Computed values

pucherite (BiO4V) | DFT-r2SCAN | formation energy: -2.1 eV/atom
Ta3GaN (Cmcm) | DFT-r2SCAN | formation energy: -0.7 eV/atom
B4MoW (R-3m, no. 166), R-3m ordered phase, 14% dissimilar pairs | vdW-DF-C09 (remark: doubtful: it includes the strain energy of another functional's geometry) | formation energy: -0.5 eV/atom
AlGa7N4P4 (P3m1, no. 156) | r²SCAN+rVV10 (remark: doubtful: it includes the strain energy of another functional's geometry) | formation energy: -0.4 eV/atom
Mn3Nb2Sn (P6_3/mmc, no. 194) | DFT-r2SCAN | formation energy: -0.1 eV/atom
PdAuAl2 (P-3m1) | DFT (LDA) | formation energy: -0.5 eV/atom
Ag2GeS2Se2Zn (Fmm2, no. 42) | DFT-HSE06 (remark: doubtful: it includes the strain energy of another functional's geometry) | formation energy: -0.4 eV/atom
Ca3IrN3 (Cmcm) | DFT-r2SCAN | formation energy: -0.8 eV/atom
Y5AlSe4 (I4/m) | DFT-r2SCAN | formation energy: -1.7 eV/atom
CaPd3Zn2 (P6/mmm) | DFT-r2SCAN | formation energy: -0.7 eV/atom
AgCa2InTe4 (I-42m, no. 121) | DFT-PBEsol | formation energy: -0.7 eV/atom
Sc2Se3 (R-3, no. 148) | DFT (LDA) (remark: doubtful: it includes the strain energy of another functional's geometry) | formation energy: -1.7 eV/atom
Ni2HfGa (Fm-3m) | DFT-PBE | formation energy: -0.5 eV/atom
GaN2Nb4Si (P-6m2, no. 187) | MS2 (remark: doubtful: it includes the strain energy of another functional's geometry) | formation energy: -0.7 eV/atom
AlB2InPSb3 (Pmm2, no. 25) | DFT-PBEsol | formation energy: 0.3 eV/atom
BiSb5Sc8 (I-4, no. 82) | DFT-r2SCAN | formation energy: -1.0 eV/atom